Computed values

At the PBEsol level, Al5Fe3LiPd in R3m shows a volume of the conventional unit cell (hexagonal axes) of 371.7 Å³ and a number of formula units Z of 3.